{"compound": "MoMn2B4", "space_group": "Immm", "method": "r2SCAN", "density [g/cm³]": 6.92, "energy above competing phases [meV/atom]": 12, "cohesive energy [eV/atom]": 5.71, "states at Fermi level [per eV per atom]": 0.32}
{"compound": "γ′-trinickel aluminide", "space_group": "Pm-3m", "system": "+1.6% biaxial strain parallel to (001), zero out-of-plane strain", "method": "EAM (force field)", "energy relative to the unstrained cell [meV/atom]": 7.161, "mean in-plane stress, positive in tension [GPa]": 6.353}
{"compound": "PdSn2O6", "space_group": "P42/mnm", "method": "r2SCAN", "energy above competing phases [meV/atom]": 24}
{"compound": "LiGaSeS", "space_group": "I212121", "system": "-1.5% (001) biaxial strain", "method": "PBEsol", "volume [Å³ per atom]": 21.0}